Calculated properties

Ag₂GaS₄Sn (I-4) by HSE06 => largest absolute integrated magnetization in any Sn atomic sphere 0.15 μ_B, largest absolute integrated magnetization in any S atomic sphere 0.12 μ_B
MoO₇Pr₃ (P2₁2₁2₁) by HSE06 (remark: 4f moments left out) => largest absolute integrated magnetization in any Mo atomic sphere 0.47 μ_B
CoF₄Rb₂ (I4/mmm) by HSE06 => largest absolute integrated magnetization in any Co atomic sphere 2.64 μ_B
CrSnSbO6 (P-31c) by HSE06 => largest absolute integrated magnetization in any Cr atomic sphere 2.45 μ_B